DFT results

We ran r2SCAN on LiIn(CO3)2 (R-3, No. 148) and found that its net magnetic moment is 0.00 μB per formula unit.